DFT results

Task: estimate the PBEsol against the same structure result for CaRh2P2 in I4/mmm (compare: structure).
Answer: E − E_ref (PBEsol, ref: lower-energy structure in the trial report) -13 meV per atom

Task: estimate the PBEsol against the same structure result for cubic BaTiO3 in Pm-3m (compare: structure).
Answer: E − E_ref (PBEsol, ref: lower-energy structure in the trial report) 4 meV per atom

Q: What does PBEsol against the same structure give for PdBi2 in Pnnm (compare: structure)?
A: The E − E_ref (PBEsol, ref: lower-energy structure in the trial report) is 59 meV per atom.

Task: estimate the PBEsol against the same structure result for BeCN2 in I-4m2 (compare: structure).
Answer: E − E_ref (PBEsol, ref: lower-energy structure in the trial report) 127 meV per atom

Q: What does PBEsol against the same structure give for UBC in Pnma (compare: structure)?
A: The E − E_ref (PBEsol, ref: lower-energy structure in the trial report) is 21 meV per atom.

Task: estimate the PBEsol against the same structure result for YPt2 in Fd-3m (compare: structure).
Answer: E − E_ref (PBEsol, ref: lower-energy structure in the trial report) 5 meV per atom